Computed values

cubic Ba2TiSnO6 [Fm-3m], electrons in the conduction band
functional: r2SCAN with spin–orbit coupling
900 K Seebeck coefficient when doped to 1e+18 carriers per cubic centimeter: -899 μV K⁻¹
900 K Seebeck coefficient when doped to 1e+19 carriers per cubic centimeter: -701 μV K⁻¹
900 K Seebeck coefficient when doped to 1e+20 carriers per cubic centimeter: -503 μV K⁻¹
900 K Seebeck coefficient when doped to 1e+21 carriers per cubic centimeter: -305 μV K⁻¹

tetragonal Ti2VSb [P4_2/mmc]
functional: r²SCAN
Fermi-level density of states: 1.07 per eV per atom

MgCdHgZnSe4 [Pm]
functional: GW (G0W0 from r2SCAN)
theoretical Eg^dir: 1.661 eV

rhombohedral CdInPSe [R3m], selenium diffusing interstitially, path: the easiest
functional: HSE06 on a learned potential's paths
diffusion barrier: 0.74 eV

cubic NiAuTe [F-43m], on the lattice of NiCuTe
functional: MACE-MPA-0 (machine-learned potential)
lowest zone-center optical phonon frequency (negative if imaginary): 145.5 1/cm

wurtzite gallium(III) nitride [P6_3mc], C(N)-C(N)
functional: r²SCAN
E(2+/−) - E_VBM: 0.41 eV
E(−/2−) - E_VBM: 1.28 eV

amorphous Te0.76Sb0.13Se0.11
functional: r2SCAN with HSE06's shift
remark: a learned potential made the glass
RI at 1550 nm: 4.733

monoclinic gold [C2/m], Pd(Au) (site 2 of 2), 1 in 27
functional: HSE
remark: doubtful: it includes the strain energy of another functional's geometry
substitution energy: -0.47 eV

triclinic Ba2Ru7O18 [P-1]
functional: r²SCAN
root-mean-square displacement of Ba along one axis at 298 K: 0.090 Å
root-mean-square displacement of Ru along one axis at 298 K: 0.056 Å
root-mean-square displacement of O along one axis at 298 K: 0.076 Å

monoclinic Bi3SbS6 [P2_1/m]
functional: r2SCAN with spin–orbit coupling
remark: The undoped crystal's own electrons and holes change the coefficient by 10 μV/K or more up to 10¹⁹ per cm³ at 900 K, and the second set's often at heavier doping and lower temperature too. Those values, of which some even have their sign reversed, hang on the gap, and on giving electrons and holes the same relaxation time. r2SCAN usually makes a gap too narrow. HSE06 gives these bands a gap of 1.19 eV
thermopower S (undoped, T = 600 K): -485 μV K⁻¹
thermopower S (undoped, T = 900 K): -323 μV K⁻¹

orthorhombic zirconium triselenide [Cmcm]
functional: r2SCAN with spin–orbit coupling
remark: The undoped crystal's own electrons and holes change the coefficient by 10 μV/K or more up to 10¹⁹ per cm³ at 600 K and up to 10²⁰ at 900 K, and the second set's often at heavier doping and lower temperature too. Those values, of which some even have their sign reversed, hang on the gap, and on giving electrons and holes the same relaxation time. r2SCAN usually makes a gap too narrow
intrinsic a-axis conductivity per unit relaxation time (σa/τ) at T = 300 K: 0.00039 ×10¹⁸ per Ω m s
intrinsic a-axis conductivity per unit relaxation time (σa/τ) at T = 600 K: 0.19 ×10¹⁸ per Ω m s
intrinsic a-axis conductivity per unit relaxation time (σa/τ) at T = 900 K: 1.9 ×10¹⁸ per Ω m s
σbb/τ at zero doping and T = 300 K: 3.2e-05 ×10¹⁸ per Ω m s
σbb/τ at zero doping and T = 600 K: 0.0085 ×10¹⁸ per Ω m s
σbb/τ at zero doping and T = 900 K: 0.060 ×10¹⁸ per Ω m s

rhombohedral TlSmS2 [R-3m], electrons in the conduction band
functional: HSE
600 K Seebeck coefficient when doped to 1e+18 carriers per cubic centimeter: -725 μV K⁻¹
600 K Seebeck coefficient when doped to 1e+19 carriers per cubic centimeter: -527 μV K⁻¹
600 K Seebeck coefficient when doped to 1e+20 carriers per cubic centimeter: -330 μV K⁻¹
600 K Seebeck coefficient when doped to 1e+21 carriers per cubic centimeter: -146 μV K⁻¹

Rb2S5 (001) with a RhTe (10-10) overlayer
functional: r2SCAN+rVV10
shortest nearest-neighbour distance across the interface: 3.41 Å
interface dipole (ID): 0.54 eV

tetragonal WRu4 [I4/m]
functional: MACE-MPA-0 (machine-learned potential)
remark: without LO-TO splitting
highest-frequency Γ mode without LO–TO splitting: 156 1/cm

monoclinic CuCdAlS3 [Cm], at 600 K
functional: r²SCAN
κ_lat (a axis): 2.2 W/m·K
κL along b: 3.0 W/m·K
κL,c: 2.2 W/m·K

monoclinic tricalcium divanadate [C2/m], positive charge carriers (holes)
functional: HSE06 with spin–orbit coupling
900 K Seebeck coefficient when doped to 1e+18 carriers per cubic centimeter: 846 μV K⁻¹
900 K Seebeck coefficient when doped to 1e+19 carriers per cubic centimeter: 647 μV K⁻¹
900 K Seebeck coefficient when doped to 1e+20 carriers per cubic centimeter: 450 μV K⁻¹
900 K Seebeck coefficient when doped to 1e+21 carriers per cubic centimeter: 255 μV K⁻¹

Li2SiTe3 [Cc]
functional: SevenNet-l3i5 (machine-learned potential)
G_Hill: 8.38 GPa
E_VRH: 22.16 GPa
νH: 0.322
polycrystalline longitudinal sound velocity: 2.833 km/s
aggregate shear-wave velocity VS: 1.452 km/s
Debye temperature derived from elastic moduli: 156.6 K

YPd6Cu6 [Immm]
functional: r²SCAN
average QTAIM atomic volume of Y: 14.1 Å³
average QTAIM atomic volume of Pd: 16.9 Å³
average QTAIM atomic volume of Cu: 11.5 Å³

Hf3Ni12Zn [P4/mmm]
functional: r²SCAN
resistivity × MFP, worst axis: 155 ×10⁻¹⁶ Ω m²
spin polarization of the current: -5 %

MoxW1−xS2 (x = 0.25)/ZrSeS bilayer
functional: r2SCAN+rVV10
interlayer binding energy: 15.78 meV Å⁻²
interlayer distance: 3.317 Å
interfacial dipole shift: -0.059 eV

V2RuIr [P21/m]
functional: r²SCAN
C44: 118 GPa
C55: 91.7 GPa
C66: 112 GPa
C15: 12.9 GPa

tetragonal Sc5Sb4Te [I4/m]
functional: PBEsol with spin–orbit coupling
phonon cutoff energy: 29 meV

weberite-type La3TaO7 [Cmcm], -1% uniaxial strain along [010]
functional: r2SCAN+SOC
ΔE vs. the undeformed cell: 0.673 meV/atom
uniaxial stress σ (positive in tension): -1.449 GPa

rhombohedral strontium hafnium oxide [R-3c]
functional: HSE06+BSE
Eb (lowest direct exciton): 0.571 eV
n_BSE(589 nm): 2.067

triclinic FeSi4P4 [P1]
functional: HSE06 with spin–orbit coupling
thermopower S (undoped, T = 900 K): -376 μV K⁻¹

orthorhombic BaCaAgAu [Amm2]
functional: r²SCAN
optical absorption per unit volume of a small spherical particle in water between 400 and 700 nm: 37 μm²/μm³
optical absorption per unit volume of a small spherical particle in water between 700 and 1350 nm: 8.7 μm²/μm³

amorphous Nb2O5, interstitial Na, mean over sites, Fermi level at the valence band's top, against bcc Na
functional: r²SCAN
remark: the same calculation in HSE06 failed its lab check; a learned potential made the glass
E_form for charge state +1: -4.85 eV
E_form for charge state 0: -1.75 eV

triclinic Co2MnV3(PO4)6 [P1]
functional: r2SCAN+U
hole eff. mass (15° from [1−1−1]): 7.4 mₑ
hole eff. mass (16° from [111]): 29 mₑ

orthorhombic CsH2Te [Cmcm]
functional: r2SCAN+rVV10
Te 5p orbital occupancy per atom: 4.7
centroid of the occupied Te 5p PDOS (EF = 0): -2.45 eV

cubic Rh4Cd3Pb [Im-3m]
functional: GGA-PBEsol
mean atomic volume: 16.3 Å³ per atom

Ti6Pb2O [P-3m1]
functional: r²SCAN
E_f: -0.76 eV/atom

orthorhombic MgCuAl [Imma]
functional: r²SCAN
Cu NQCC (absolute value): 14.3 MHz
highest Cu NQR frequency: 7.20 MHz
Al-site Vzz: -1.29 ×10²¹ V/m²
Al-site field-gradient asymmetry parameter: 0.28
Al NQCC (absolute value): 4.56 MHz
highest Al NQR frequency: 1.35 MHz